Computed values

Ca₄Zn₂N₂AsP in Pm / MACE-MPA-0+D3(BJ) (machine-learned potential) / polycrystalline shear modulus in the Voigt-Reuss-Hill approximation: 37.90 GPa / modulus of elasticity (Hill average): 96.48 GPa / ν (Hill average): 0.273 / polycrystalline longitudinal sound velocity: 5.617 km/s / transverse wave speed c_T in a polycrystalline solid: 3.138 km/s / Θ_D (elastic): 394.4 K